{"formula": "baddeleyite-type HfO2", "case": "nitrogen-lithium pair (N_O–Li_i)", "xc": "HSE06", "remark": "N_O–Li_i(+6) may not be converged", "net spin moment (charge +6) [μB]": 0}